1. cesium copper cadmium telluride (CsCuCdTe2) in Cmme: PBEsol cell volume V (20 atoms) 674.4 Å³
2. strontium oxide (SrO2) in C2: r2SCAN cell volume V 368.2 Å³, number of atoms in the cell 24